CuFeSe2 (copper iron diselenide) [P-42m, No. 111] by DFT (PBEsol) (remark: not the ground state) → unit cell volume (Z = 2) 147.5 Å³, volume per atom 18.44 Å³
Rb2LaBiTe4 [P2/m, No. 10] by CAM-B3LYP → unit-cell volume 327.3 Å³, number of formula units Z 1
Cu2InBSe4 [I-4] by DFT (r2SCAN) → volume of the unit cell 329.3 Å³, number of formula units Z 2
Ca2AuAl7 [P4mm, No. 99] by BLYP → cell volume (10 atoms) 218.6 Å³